Calculated properties

Compound & Space group & Method & Remark & Ratio of the best direction's lattice thermal conductivity to the worst's at 300 K by the Boltzmann equation in r2SCAN & Lattice thermal conductivity in its worst direction at 300 K by the Boltzmann equation in r2SCAN [W/(m K)] & Mean lattice thermal conductivity at 300 K by the Boltzmann equation in r2SCAN [W/(m K)] \\
\hline
Ga$_{2}$BiAs & I$\bar{4}$2d, No. 122 & Boltzmann equation in r²SCAN+rVV10 & without scattering by electrons & 1.10 & 10.38 & 11.07 \\